Calculated properties

C$_5$H$_5$Cs [Pnma, no. 62] by r²SCAN+rVV10 → bulk elastic modulus 13 GPa
Al$_3$Ga$_8$La$_3$ [Immm, no. 71] by r2SCAN → Im ε$_{inter}$ at ħω = 3 eV 18, Im ε$_{inter}$ at ħω = 5 eV 6.5
Al$_3$MgZn [P2$_1$/m, no. 11] by r2SCAN → 46 component of the elastic stiffness tensor in Voigt notation 0.4 GPa
AgCs$_2$F$_{12}$Tl$_3$ [R-3m, no. 166] by r²SCAN shifted to the HSE06 gap → index of refraction at 589 nm for light polarized perpendicular to the c-axis 1.57, index of refraction for c-polarized light (589 nm) 1.63
Al$_2$Ga$_3$O$_{12}$Y$_3$ garnet by HSE06 → calculated band gap 5.74 eV
BiO$_8$S$_2$Tl [R-3, no. 148] by r²SCAN shifted to the HSE06 gap → photon energy at which the direct absorption coefficient reaches 1 μm⁻¹ 5.57 eV, calculated offset of the absorption onset above the band gap 0.03 eV, photon energy at which the direct absorption coefficient reaches 10 μm⁻¹ 5.72 eV, α$_{dir}$(589 nm) 0.00 per μm, ideal PCE at 0.5 μm absorber thickness (direct transitions only) 0.0 %
1T-Te$_2$Ti by r2SCAN → modulus of rigidity (G) 15 GPa, Young's modulus 37 GPa
RhSn$_2$ [Cmce, no. 64] by r2SCAN → rms vibrational amplitude of rhodium along a single axis at T = 0 K 0.037 angstrom, rms vibrational amplitude of tin along a single axis at T = 0 K 0.036 angstrom
AlAu$_6$ [R-3, no. 148], pressurized to 5 GPa by OFR2 → DOS near E$_F$ (about ±0.2 eV) 0.321 states/eV per atom
Co$_2$CuGe$_2$ [Pnma, no. 62] by r2SCAN → surface energy weighted by Wulff facet area fractions 1.31 J/m^2, fractional area of the dominant set of symmetry-equivalent faces on the Wulff polyhedron 31 %, Wulff shape flatness 1.02, degree of elongation of the equilibrium particle shape 1.207, sphericity of the Wulff shape 0.95, ΔE$_f$ (5 nm particle) 0.177 eV/atom
GeLi [I4$_1$/amd, no. 141] by r2SCAN → germanium 4s occupation number per atom 1.5, occupied Ge 4s band centre relative to E$_F$ -8.32 eV, germanium 4p occupation number per atom 3.1, occupied Ge 4p band centre relative to E$_F$ -3.07 eV
InLaS$_2$ [P6$_3$/mmc, no. 194] by r²SCAN+rVV10 → in-plane (ab) electron effective mass 0.78 m_0, effective electron mass in the c direction 0.83 m_0
NiPd$_4$Zn$_5$ [P4/mmm, no. 123] by r2SCAN → σ$_{abs}$/V for a small spherical nanoparticle in water at λ = 400–700 nm 26 μm²/μm³, σ$_{abs}$/V for a small spherical nanoparticle in water at λ = 700–1350 nm 5.0 μm²/μm³
As$_{20}$BiGa$_{19}$ [I-4, no. 82] by r²SCANh → V/N 23.2 Å^3/atom
AlP$_3$Sr$_3$ [Pnma, no. 62] by r²SCAN+rVV10 → rms vibrational amplitude of strontium along a single axis at T = 298 K 0.100 angstrom, rms vibrational amplitude of aluminum along a single axis at T = 298 K 0.090 angstrom, rms vibrational amplitude of phosphorus along a single axis at T = 298 K 0.093 angstrom
La$_3$O$_7$V$_2$ [I4/mmm, no. 139] by r2SCAN (remark: not the ground state) → calculated band gap 0.00 eV